Simulation summary

According to hybrid DFT (HSE06), a Sc-on-Zr substitution (Sc_Zr) in 1T-zirconium(IV) selenide has a (-1/0) thermodynamic transition level above the valence band edge of 0.00 eV and a (-1/0) thermodynamic transition level below the conduction band edge of 0.96 eV.

At the r2SCAN with HSE06 band edges level, Li on the Al site (Li_Al) in alpha-pentalithium aluminate (remark: further charges may be stable) shows a (-2/-1) thermodynamic transition level above the valence band edge of 3.42 eV and a (-2/-1) thermodynamic transition level below the conduction band edge of 3.21 eV.

According to hybrid DFT (HSE06), La vacancy in BaLa2PtO5 (P4/mbm) has a (-3/-2) thermodynamic transition level above the valence band edge of 0.67 eV and a (-3/-2) thermodynamic transition level below the conduction band edge of 3.00 eV.

According to r2SCAN with HSE06 band edges, Si on Al's site in monoclinic AlNbO4 (C2/m) (remark: further charges may be stable) has a (0/+1) thermodynamic transition level above the valence band edge of 3.75 eV and a (0/+1) thermodynamic transition level below the conduction band edge of 0.92 eV.

At the hybrid DFT (HSE06) level, a Zr-on-Y substitution (Zr_Y) in orthorhombic YSi3N5 (P2_12_12_1) shows a (-3/-2) thermodynamic transition level above the valence band edge of 4.72 eV.

At the hybrid DFT (HSE06) level, a Cd vacancy (V_Cd) in orthorhombic Cd2GeP4 (Pnma) (remark: further charges may be stable) shows a (-1/0) thermodynamic transition level above the valence band edge of 0.04 eV, a (-1/0) thermodynamic transition level below the conduction band edge of 1.22 eV, a (-2/-1) thermodynamic transition level above the valence band edge of 0.16 eV and a (-2/-1) thermodynamic transition level below the conduction band edge of 1.10 eV.

At the r2SCAN+rVV10 with HSE06 band edges level, P on S's site in Cu2MoS4 (P-42m) shows a (0/+1) thermodynamic transition level above the valence band edge of 0.23 eV, a (0/+1) thermodynamic transition level below the conduction band edge of 1.60 eV, a (-1/0) thermodynamic transition level above the valence band edge of 1.19 eV and a (-1/0) thermodynamic transition level below the conduction band edge of 0.63 eV.

According to hybrid DFT (HSE06), a Sn-on-Zr substitution (Sn_Zr) in amorphous O-Zr (33.3 at.% Zr, balance O) (site-to-site average) (remark: this method failed its lab check; a learned potential made the glass; the carrier often lies away from the defect) has a (0/+1) thermodynamic transition level above the valence band edge of 0.85 eV and a (0/+1) thermodynamic transition level below the conduction band edge of 4.36 eV.